Task: estimate the PBEsol result for Pb4CdS3Se2 (R3m) (+1.5% biaxial strain in the (11-20) plane, other dimensions held).
Answer: energy relative to the unstrained cell 4.394 meV/atom and mean in-plane stress, positive in tension 1.872 GPa

Task: estimate the r²SCAN result for monoclinic AgGaO8Se2 (C2/m) (-1% equibiaxial strain in (001)).
Answer: energy relative to the unstrained cell 1.208 meV/atom and mean in-plane stress, positive in tension -1.467 GPa

Q: What does PBEsol give for monoclinic As3BIn4Sb2 (Cm) (-1% equibiaxial strain in (001))?
A: The energy relative to the unstrained cell is 1.746 meV/atom and the mean in-plane stress, positive in tension is -1.004 GPa.

Task: estimate the TPSS result for MgGeN2 (R3m) (+1% uniaxial strain along [0001]).
Answer: energy relative to the unstrained cell 0.243 meV/atom and uniaxial stress, positive in tension 2.823 GPa

Q: What does AM05 give for cubic Br3CaCs (uniaxially strained by -0.5% along [001])?
A: The energy relative to the unstrained cell is 0.142 meV/atom and the uniaxial stress, positive in tension is -0.208 GPa.

Q: What does PET-OMat-S (machine-learned potential) give for RuO2 (P42/mnm) (+2.25% shear strain between [100] and [001])?
A: The energy relative to the unstrained cell is 1.944 meV/atom and the shear stress is 2.596 GPa.

Task: estimate the SevenNet-l3i5 (machine-learned potential) result for rhombohedral MgSe2Te3Zn4 (R3m) (uniaxially strained by -1% along [1-100]).
Answer: energy relative to the unstrained cell 0.448 meV/atom and uniaxial stress, positive in tension -0.506 GPa

Q: What does MACE-MPA-0 (machine-learned potential) give for monoclinic YNbSe4 (yttrium niobium selenide) (C2/c) (+1.5% equibiaxial strain in (100))?
A: The energy relative to the unstrained cell is 2.312 meV/atom and the mean in-plane stress, positive in tension is 0.987 GPa.

Task: estimate the PET-OMat-S (machine-learned potential) result for In3AlP4 (R-3m) (-1.5% uniaxial strain along [0001]).
Answer: energy relative to the unstrained cell 1.360 meV/atom and uniaxial stress, positive in tension -1.438 GPa

Q: What does r²SCAN give for LaLuCu2O2Se2 (P4mm) (-0.8% uniaxial strain along [100])?
A: The energy relative to the unstrained cell is 0.499 meV/atom and the uniaxial stress, positive in tension is -1.176 GPa.

Task: estimate the LAK result for hexagonal ZnTe (zinc telluride) (P6_422) (uniaxially strained by +2.25% along [0001]).
Answer: energy relative to the unstrained cell 3.224 meV/atom and uniaxial stress, positive in tension 1.643 GPa

Q: What does PET-OMat-S (machine-learned potential) give for wurtzite-derived beta-CuGaO2 (uniaxially strained by -1.6% along [001])?
A: The energy relative to the unstrained cell is 1.317 meV/atom and the uniaxial stress, positive in tension is -2.114 GPa.

Q: What does MS1 give for rhombohedral Mg2AlGa3O8 (magnesium aluminum gallium oxide) (R-3m) (+1.5% shear, axes [11-20] and [1-100])?
A: The energy relative to the unstrained cell is 0.839 meV/atom and the shear stress is 1.691 GPa.

Q: What does PET-OMAD-S+D3(BJ) (machine-learned potential) give for trigonal Se ((0001) biaxial strain, ε∥ = -3%, ε⊥ = 0) (remark: doubtful: it relaxed to a cell whose proportions differ from the given one's by over 8%)?
A: The energy relative to the unstrained cell is 11.60 meV/atom and the mean in-plane stress, positive in tension is -3.115 GPa.

Q: What does MACE-MPA-0 (machine-learned potential) give for hexagonal Ni6CuGe (nickel copper germanide) (P-6m2) (uniaxially strained by +2% along [1-100])?
A: The energy relative to the unstrained cell is 2.464 meV/atom and the uniaxial stress, positive in tension is 3.522 GPa.

Task: estimate the PBEsol result for trigonal C6N6Na2Pt (P-31m) (+1.5% equibiaxial strain in (0001)).
Answer: energy relative to the unstrained cell 0.294 meV/atom and mean in-plane stress, positive in tension 0.283 GPa

Q: What does MACE-MPA-0 (machine-learned potential) give for tetragonal In4GaP5 (indium gallium phosphide) (I-4) (uniaxially strained by -4.5% along [100])?
A: The energy relative to the unstrained cell is 10.51 meV/atom and the uniaxial stress, positive in tension is -2.856 GPa.

Task: estimate the LDA result for tetragonal Al4As4BSb (I-4m2) (+4.5% shear, axes [100] and [001]).
Answer: energy relative to the unstrained cell 7.188 meV/atom and shear stress 2.379 GPa

Q: What does LDA give for monoclinic AuS (gold sulfide) (C2/m) (-2.25% equibiaxial strain in (100)) (remark: doubtful: it relaxed to a cell whose proportions differ from the given one's by over 8%)?
A: The energy relative to the unstrained cell is 4.699 meV/atom and the mean in-plane stress, positive in tension is -1.874 GPa.

Task: estimate the PBEsol result for tetragonal BeCN2 (I-4m2) (uniaxially strained by +1% along [001]).
Answer: energy relative to the unstrained cell 0.949 meV/atom and uniaxial stress, positive in tension 4.059 GPa

Q: What does mBEEF give for rock-salt CdO ((110) biaxial strain, ε∥ = -2.25%, ε⊥ = 0)?
A: The energy relative to the unstrained cell is 13.35 meV/atom and the mean in-plane stress, positive in tension is -7.699 GPa.

Task: estimate the PET-OMat-S (machine-learned potential) result for TaWMo4 (Cmmm) (-3% biaxial strain in the (010) plane).
Answer: energy relative to the unstrained cell 44.88 meV/atom and mean in-plane stress, positive in tension -15.34 GPa

Q: What does PET-OMAD-S (machine-learned potential) give for monoclinic O2SSeSnSr2 (Cm) (+1% equibiaxial strain in (100))?
A: The energy relative to the unstrained cell is 1.460 meV/atom and the mean in-plane stress, positive in tension is 1.105 GPa.

Q: What does PBEsol give for orthorhombic Pb3CdTe4 (lead cadmium telluride) (Pmmm) (+1% equibiaxial strain in (001))?
A: The energy relative to the unstrained cell is 1.768 meV/atom and the mean in-plane stress, positive in tension is 0.872 GPa.

Q: What does r²SCAN give for SiGe (P-3m1) (+1.5% biaxial strain in the (0001) plane)?
A: The energy relative to the unstrained cell is 6.094 meV/atom and the mean in-plane stress, positive in tension is 3.082 GPa.

Task: estimate the r²SCAN+rVV10 result for CoPdGe4 (R-3m) (-3% biaxial strain in the (0001) plane) (remark: doubtful).
Answer: energy relative to the unstrained cell 3.516 meV/atom

Q: What does SevenNet-l3i5 (machine-learned potential) give for tetragonal F4O2Rb2Te (I4/m) (uniaxial ε_[001] = -2.4%, ε⊥ = 0)?
A: The energy relative to the unstrained cell is 0.799 meV/atom and the uniaxial stress, positive in tension is -0.506 GPa.

Task: estimate the r²SCAN result for hexagonal La2O3 (P-3m1) (uniaxially strained by +3% along [11-20]).
Answer: energy relative to the unstrained cell 3.920 meV/atom and uniaxial stress, positive in tension 2.561 GPa

Task: estimate the SevenNet-l3i5 (machine-learned potential) result for tetragonal VCoGe2 (vanadium cobalt germanide) (P4/nmm) (+1% equibiaxial strain in (001)).
Answer: energy relative to the unstrained cell 1.905 meV/atom and mean in-plane stress, positive in tension 2.120 GPa

Task: estimate the r²SCAN result for gahnite (Al2O4Zn) (uniaxially strained by +1% along [110]).
Answer: energy relative to the unstrained cell 0.824 meV/atom and uniaxial stress, positive in tension 2.976 GPa

Task: estimate the Stillinger-Weber (force field) result for orthorhombic S2TeZn3 (I2_12_12_1) (+1% equibiaxial strain in (001)).
Answer: energy relative to the unstrained cell 1.440 meV/atom and mean in-plane stress, positive in tension 1.036 GPa

Task: estimate the r²SCAN result for Cs2TlVSe4 (I-42m) (-0.75% uniaxial strain along [110]).
Answer: energy relative to the unstrained cell 0.018 meV/atom and uniaxial stress, positive in tension -0.022 GPa